DFT results

According to r2SCAN, of the electrons alone, at long wavelengths, Li3La5Ti6Nb2O26 in P2 has a birefringence Δn of 0.117 and a refr. index of 2.240. At the r2SCAN, of the electrons alone, at long wavelengths level, NaCaPbInSe$_4$ in Imma shows a birefringence Δn of 0.305 and a refr. index of 3.352. At the PBEsol, on the structure from r2SCAN, of the electrons alone, at long wavelengths level, Ca2GdTaO6 in P21/c shows a birefringence Δn of 0.037 and a refr. index of 2.145. At the HSE06, of the electrons alone, at long wavelengths level, LiPa$_3$O$_8$ in Pm$\bar{3}$m shows a birefringence Δn of 0.000 and a refr. index of 2.202. At the r2SCAN, of the electrons alone, at long wavelengths level, wurtsalt ZnZrN$_2$ in P3m1 shows a birefringence Δn of 0.289 and a refr. index of 2.819. At the PBE0, of the electrons alone, at long wavelengths level, pyrochlore Y$_2$Hf$_2$O$_7$ in Fd$\bar{3}$m shows a birefringence Δn of 0.000 and a refr. index of 1.988. According to r2SCAN0, of the electrons alone, at long wavelengths, Ca$_2$MgO$_3$ in P$\bar{3}$m1 has a birefringence Δn of 0.002 and a refr. index of 1.783. According to r2SCANh, of the electrons alone, at long wavelengths, CdRh2O4 in Fd-3m has a birefringence Δn of 0.000 and a refr. index of 2.504. At the r2SCANh, of the electrons alone, at long wavelengths level, PbTi$_3$O$_7$ in P2$_1$/m shows a birefringence Δn of 0.079 and a refr. index of 2.357. At the r2SCAN, of the electrons alone, at long wavelengths level, ZnAl3SiN5 in P2221 shows a birefringence Δn of 0.013 and a refr. index of 2.120. According to r2SCAN, of the electrons alone, at long wavelengths, BS in I4/m has a birefringence Δn of 0.193 and a refr. index of 2.487. According to r2SCAN, of the electrons alone, at long wavelengths, SrZrTeO$_6$ in P312 has a birefringence Δn of 0.233 and a refr. index of 1.847. At the HSE06, on the structure from r2SCAN+U, of the electrons alone, at long wavelengths level, MgCrVO$_4$ in Imma shows a birefringence Δn of 0.063 and a refr. index of 2.014. At the r2SCANh, of the electrons alone, at long wavelengths level, Aurivillius-phase Bi$_2$W$_2$O$_9$ in Pbcn shows a birefringence Δn of 0.109 and a refr. index of 2.295. According to r2SCANh, of the electrons alone, at long wavelengths, NbSbO$_4$ in Pna2$_1$ has a birefringence Δn of 0.032 and a refr. index of 2.295. When NbSbO4 (Pna21) is measured, the refractive index is 2.3977 (stibiocolumbite, single crystal, at 589 nm, least principal value). According to HSE06, on the structure from r2SCAN, of the electrons alone, at long wavelengths, NaO$_3$ in Imm2 has a birefringence Δn of 0.416 and a refr. index of 1.522. At the r2SCAN level, scheelite-type SrMoO4 in I41/a (remark: of the electrons alone, at long wavelengths) shows a birefringence Δn of 0.00196. At the r2SCANh, of the electrons alone, at long wavelengths level, InAlN$_2$ in Pna2$_1$ shows a birefringence Δn of 0.061 and a refr. index of 2.283.